Calculated properties

LAK run on Be3CdS3Se (Amm2) finished: conduction-band effective mass = 0.42 m₀